Simulation summary

ZnCN2 (I-42d) by r2SCAN meta-GGA → magnetic moment 0.00 μB per formula unit
PdNi (P-6m2) by DFT-LDA → magnetic moment per formula unit 1.05 μB
3R-CS2Ta2 by r2SCAN meta-GGA → magnetic moment 0.00 μB per formula unit
Fe2TaTe3 (P21/m) by r2SCAN+rVV10 → magnetic moment 4.75 μB/formula unit
Ba4O12TiZr3 (#229) by r2SCAN+rVV10 → net moment 0.00 μB/formula unit
C2Sc2Ta (#164) by r2SCAN meta-GGA → net moment 0.00 μB/formula unit
ScSb3S6 (P21/m) by r2SCAN meta-GGA → total spin moment 0.00 μB per formula unit
K2NiNp3O12 (#12) by r2SCAN meta-GGA → total spin moment 3.00 μB per formula unit
CaGa2P2 (R-3m) by HSE06+D3 → magnetic moment 0.00 μB/formula unit
F6PdZn (#148) by r2SCAN meta-GGA → total magnetization per formula unit 0.00 Bohr magnetons
AgBa2Pt (#11) by r2SCAN meta-GGA → total spin moment per formula unit 0.00 μB
MnFe2Rh (I4/mmm) by optPBE-vdW (remark: another spin order may be lower) → magnetic moment per formula unit 2.75 μB
C8GeMg4Ta6 (#10) by r2SCAN meta-GGA → magnetic moment per formula unit 0.00 μB
K3MoO4 (#11) by r2SCAN+U (remark: the magnetic order is undecided) → net magnetic moment 1.00 μB per formula unit
Cl4Li2NbO (#12) by r2SCAN+rVV10 → magnetic moment 0.00 μB per formula unit
Br4GeMg2Te (#156) by r2SCAN+rVV10 → total spin moment 0.00 μB/formula unit
CuHg2AlTe4 (Pmn21) by HSE06 hybrid DFT → magnetic moment per formula unit 0.00 μB
IrLa4 (#141) by r2SCAN meta-GGA → net magnetic moment 0.79 μB per formula unit
Ac3Te6Y (#11) by r2SCAN+rVV10 → net magnetic moment 0.00 μB per formula unit
H2P2Ti3 (#166) by r2SCAN meta-GGA (remark: the magnetic order is undecided) → magnetic moment 0.00 μB/formula unit
Nb3W (#65) by r2SCAN meta-GGA → total magnetization 0.00 μB per formula unit
Mo2N6ThY (#44) by r2SCAN meta-GGA → net magnetic moment 0.00 μB per formula unit
hexagonal CdH2O2 by r2SCAN+D4 → total magnetic moment 0.00 μB/formula unit
Ac2IK3Te4 (#166) by r2SCAN+rVV10 → total magnetic moment 0.00 μB per formula unit
Na2Pb3S4 (#166) by r2SCAN+rVV10 → magnetic moment 0.00 μB/formula unit
LaRhS3 (Pnma) by r2SCAN meta-GGA → magnetic moment 0.00 μB/formula unit
AlMgMn2Ni4 (#123) by r2SCAN meta-GGA → total spin moment per formula unit 10.17 μB
Cr2SnSe5 (Pca21) by r2SCAN+rVV10 → total magnetization 0.00 μB per formula unit
BaGe2Mg6 (#123) by r2SCAN meta-GGA → magnetic moment per formula unit 0.00 μB
ClCrO (#59) by vdW-DF3-opt2 (remark: in its own antiferromagnetic order) → magnetic moment 0.00 μB/formula unit
O6Os2Sc (#136) by r2SCAN meta-GGA → magnetic moment per formula unit 0.00 μB
Cl6InNaV2 (#149) by r2SCAN meta-GGA → magnetic moment 0.00 μB per formula unit